Simulation summary

DFT-HSE06 gives Ag5In (space group P-62m) (remark: without LO-TO splitting) a highest phonon wavenumber at q = 0 (without LO–TO splitting) of 153 cm^-1.
DFT-r2SCAN gives Zn₈Rh₄Mg (space group I4/mmm) an average QTAIM atomic volume of Mg of 6.6 Å3, an average QTAIM atomic volume of Rh of 18.9 Å3 and an average QTAIM atomic volume of Zn of 14.4 Å3.